Calculated properties

HSE predicts that nitrogen at the oxygen position (N_O) in HZO in P-1 (Wyckoff 2i, at 0.43 0.17 0.34 in direct coordinates) (remark: further charges may be stable) has an emission linewidth at 300 K for electron capture by the 0 charge state of 0.67 eV.